Calculated properties

| Formula | Space group | Functional | Remark | Result |
|---|---|---|---|---|
| Sb4Se3 | Pnma, No. 62 | PET-OMat-S+D3(BJ) (machine-learned potential) | doubtful: it relaxed to a cell whose proportions differ from the given one's by over 8% | unit-cell volume (Z = 4) 825.2 Å³ |
| GeSiO4 | P2_1, No. 4 | MACE-MPA-0 (machine-learned potential) | - | unit-cell volume 190.4 Å³; number of formula units Z 2; volume per atom 15.87 Å³ |
| hexagonal WC | - | r²SCAN | - | unit-cell volume 20.83 Å³; number of formula units Z 1; volume per atom 10.41 Å³ |
| Sc5Ag4Si | P4/mmm, No. 123 | DFT-LDA | - | unit-cell volume 183.3 Å³; number of atoms in the cell 10 |
| ZrTa2TiB4 | Pmm2, No. 25 | r²SCAN | - | unit-cell volume 92.98 Å³; number of atoms in the cell 8 |
| tetragonal AgGaS2 | - | LAK | - | unit-cell volume (16 atoms) 363.0 Å³ |
| Mg2OS | I-42d, No. 122 | r²SCAN | - | unit-cell volume 260.7 Å³; number of atoms in the cell 16; volume per atom 16.29 Å³ |
| YNiAl | P-62m, No. 189 | revPBE+D3 | - | unit-cell volume (Z = 3) 156.4 Å³; volume per atom 17.38 Å³ |
| In3Al2P4N | Imm2 | r²SCAN | - | unit-cell volume (Z = 2) 419.7 Å³ |
| CuSi2 | Cmce, No. 64 | optB86b-vdW | - | unit-cell volume 175.4 Å³; number of atoms in the cell 12 |
| Ag2GeO3 | Cmc21 | PBE+D3(BJ) | - | unit-cell volume (24 atoms) 345.5 Å³; volume per atom 14.40 Å³ |
| Li2AuCu3 | P4/mmm, No. 123 | HSE | - | unit-cell volume 83.32 Å³; number of atoms in the cell 6 |
| MnBe4P | F-43m, No. 216 | r²SCAN | - | unit-cell volume (24 atoms) 200.2 Å³ |
| ScO2 | C2/m, No. 12 | GAM | - | unit-cell volume (Z = 4) 131.6 Å³ |
| ZrH2 | I4_1/amd, No. 141 | MACE-MPA-0 (machine-learned potential) | doubtful: it relaxed to a cell whose proportions differ from the given one's by over 8% | unit-cell volume (12 atoms) 142.0 Å³ |
| ZrTe | P-6m2, No. 187 | GGA-PBEsol | - | unit-cell volume (2 atoms) 46.59 Å³; volume per atom 23.30 Å³ |